With r2SCAN+rVV10, we obtain for monoclinic Ga$_2$AlAsTe$_3$ (Cm, #8) an elastic constant (C46) of 6.0 GPa.
Calculations on Ca3P6O6N8 (P-3) with DFT-r2SCAN yield an elastic constant (C15) of -3.2 GPa.
With DFT-r2SCAN, we obtain for monoclinic KBC$_9$N$_3$F$_5$ (P2$_1$/c, #14) an elastic constant (C11) of 21.1 GPa, an elastic constant (C12) of 9.4 GPa, an elastic constant (C13) of 8.7 GPa, an elastic constant (C22) of 15.3 GPa, an elastic constant (C23) of 5.2 GPa and an elastic constant (C33) of 18.2 GPa.
Calculations on Ni2PdSi2 (P4/mbm) with DFT-r2SCAN yield an elastic constant (C11) of 330 GPa, an elastic constant (C12) of 143 GPa, an elastic constant (C13) of 160 GPa, an elastic constant (C33) of 253 GPa, an elastic constant (C44) of 65.3 GPa and an elastic constant (C66) of 96.2 GPa.
Calculations on triclinic Sr$_6$MgW$_4$O$_{18}$ (P1, #1) with r2SCAN+U yield an elastic constant (C45) of 3.8 GPa, an elastic constant (C46) of 2.3 GPa and an elastic constant (C56) of -4.0 GPa.
With DFT-r2SCAN, we obtain for monoclinic Sc$_6$SiSe$_5$ (C2/m, #12) an elastic constant (C44) of 63.7 GPa, an elastic constant (C55) of 64.2 GPa, an elastic constant (C66) of 51.5 GPa, an elastic constant (C15) of -17.1 GPa, an elastic constant (C25) of 16.5 GPa and an elastic constant (C35) of 0.3 GPa.
With r2SCAN+rVV10, we obtain for triclinic C$_{14}$H$_{18}$N$_4$O$_{12}$Zn (P-1, #2) an elastic constant (C24) of 4.4 GPa, an elastic constant (C25) of 4.6 GPa, an elastic constant (C26) of -11.2 GPa, an elastic constant (C34) of 3.6 GPa, an elastic constant (C35) of 5.5 GPa and an elastic constant (C36) of 7.3 GPa.
With r2SCAN+rVV10, we obtain for tetragonal Cu$_2$ZnGaTe$_4$ (I-42m, #121) an elastic constant (C11) of 74.2 GPa, an elastic constant (C12) of 48.9 GPa, an elastic constant (C13) of 49.7 GPa, an elastic constant (C33) of 75.1 GPa, an elastic constant (C44) of 29.2 GPa and an elastic constant (C66) of 22.4 GPa.
With DFT-r2SCAN, we obtain for TlRhF4 (C2/c) an elastic constant (C11) of 78.3 GPa, an elastic constant (C12) of 29.3 GPa, an elastic constant (C13) of 38.3 GPa, an elastic constant (C22) of 71.1 GPa, an elastic constant (C23) of 47.5 GPa and an elastic constant (C33) of 58.4 GPa.
Calculations on trigonal Ca$_3$Zn$_2$Ga (P-3m1, #164) with DFT-r2SCAN yield an elastic constant (C11) of 82.0 GPa, an elastic constant (C12) of 22.2 GPa, an elastic constant (C13) of 13.6 GPa, an elastic constant (C33) of 88.5 GPa, an elastic constant (C44) of 23.8 GPa and an elastic constant (C14) of -11.6 GPa.
With DFT-r2SCAN, we obtain for La4Sn2P (C2/m) an elastic constant (C11) of 56.8 GPa, an elastic constant (C12) of 34.5 GPa, an elastic constant (C13) of 36.9 GPa, an elastic constant (C22) of 94.5 GPa, an elastic constant (C23) of 41.3 GPa and an elastic constant (C33) of 110 GPa.
With DFT-r2SCAN, we obtain for Sc2TaNbC4 (P2/m) an elastic constant (C44) of 182 GPa, an elastic constant (C55) of 180 GPa, an elastic constant (C66) of 187 GPa, an elastic constant (C15) of -13.7 GPa, an elastic constant (C25) of 14.4 GPa and an elastic constant (C35) of 0.5 GPa.
With r2SCAN+rVV10, we obtain for rhombohedral Ba$_8$CuAu$_3$ (R-3m, #166) an elastic constant (C11) of 24.4 GPa, an elastic constant (C12) of 9.8 GPa, an elastic constant (C13) of 7.6 GPa, an elastic constant (C33) of 16.8 GPa, an elastic constant (C44) of 5.2 GPa and an elastic constant (C14) of 0.9 GPa.
With DFT-r2SCAN, we obtain for tetragonal La$_3$ZrZn$_4$ (P4/mmm, #123) an elastic constant (C11) of 66.8 GPa, an elastic constant (C12) of 45.9 GPa, an elastic constant (C13) of 54.5 GPa, an elastic constant (C33) of 79.3 GPa, an elastic constant (C44) of 35.2 GPa and an elastic constant (C66) of 42.1 GPa.
With r2SCAN+U, we obtain for BaFeF4 (Cmc21) an elastic constant (C44) of 20.9 GPa, an elastic constant (C55) of 29.5 GPa and an elastic constant (C66) of 26.0 GPa.
Calculations on tetragonal BaPtAl$_3$ (I4mm, #107) with DFT-r2SCAN yield an elastic constant (C11) of 122 GPa, an elastic constant (C12) of 31.7 GPa, an elastic constant (C13) of 59.9 GPa, an elastic constant (C33) of 121 GPa, an elastic constant (C44) of 46.3 GPa and an elastic constant (C66) of 28.6 GPa.